According to HSE06 hybrid DFT, NASICON-type CsZr₂(PO₄)₃ has an electronic permittivity of 2.86, a refractive index of 1.69, a birefringence of 0.042, a reflectance below the gap of 0.066 and an electronic polarisability of 24.6 Å³ per formula unit.
According to r2SCAN meta-GGA, Ba₂Ir₂In₃ intermetallic (C2/m, #12) has a field gradient Vzz (Ba) of -14.4 ×10²¹ V/m², a field gradient's asymmetry (Ba) of 0.43, a quadrupole coupling size (Ba) of 82.3 MHz and a highest NQR line (Ba) of 42.4 MHz.
According to r2SCAN meta-GGA, Bi₂O₂Te (I4/mmm, #139) has an energy above hull of 0.0 meV/atom, a cohesive energy of 3.46 eV/atom, a density of 9.43 g/cm³ and a formation energy with spin-orbit coupling of -0.781 eV/atom.
At the r2SCAN meta-GGA level, CdCN₂ (R-3m, #166) shows a shear modulus of 24 GPa and a Young's modulus of 65 GPa.
At the r2SCAN meta-GGA level, the zirconium palladium arsenide ZrPdAs₂ (P4/nmm, #129) shows a states at the Fermi level per eV per atom of its element (Zr 4d) of 0.46, a states at the Fermi level per eV per atom of its element (Pd 4d) of 1.01, a states at the Fermi level per eV per atom of its element (As 4s) of 0.025 and a states at the Fermi level per eV per atom of its element (As 4p) of 0.36.
At the r²SCAN+U level, the magnesium nickel oxide MgNi₂O₄ (Pbcm, #57) shows a nearest neighbours (Ni–O) of 1.87 Å and a nearest neighbours (Mg–O) of 2.02 Å.
According to r2SCAN meta-GGA, TlCr3S5 (C2/m) has an isochoric specific heat at 298 K of 0.385 J/(g K).
According to HSE06 + spin-orbit coupling, holes in barium strontium indium arsenide Ba₂SrIn₂As₄ (C2/m, #12) has a highest power factor over relaxation time (300 K) of 7.1 ×10¹⁰ W/(m K² s), a highest power factor over relaxation time (600 K) of 19 ×10¹⁰ W/(m K² s) and a highest power factor over relaxation time (900 K) of 32 ×10¹⁰ W/(m K² s).
At the r²SCAN+rVV10 level, the bismuth tin chloride BiSnCl₅ (P2₁, #4) shows a density of 4.27 g/cm³, an energy above competing phases of 37 meV/atom and a cohesive energy of 2.98 eV/atom.
At the r²SCAN+U+rVV10 level, CsMo3I3Cl4 (P-31c) shows a hole mass (in the ab plane) of 9.0 m_e and a hole mass (along c) of 4.3 m_e.
At the r2SCAN meta-GGA level, VNiAs (P-62m) shows a volume of 13.2 Å³ per atom.
At the r²SCAN+rVV10 level, YIF₈ (P1, #1) shows a formation energy of -2.70 eV per atom.